DFT results

Crystal	Symmetry	Theory	Remark	Result
Na2U2HfSe6	C2/m	HSE06	-	calculated energy gap 0.5 eV
PdCuZn2	Fm-3m	GAM	-	mean atomic volume 14 Å³/atom
B2 HfCo	Pm-3m	r2SCAN	-	largest local moment 1.44 μ_B; magnetic polarization J 0.35 T; magnitude of the spin polarization at the Fermi level 63 %; energy of the lowest non-ferromagnetic order relative to the ferromagnetic state 34 meV per magnetic atom
melt-quenched amorphous Ta19.6Ba9.3Ge4.3O66.8	-	r2SCAN with HSE06's shift	a learned potential made the glass	calculated Tauc gap energy ET 4.87 eV; refractive index (633 nm) 1.938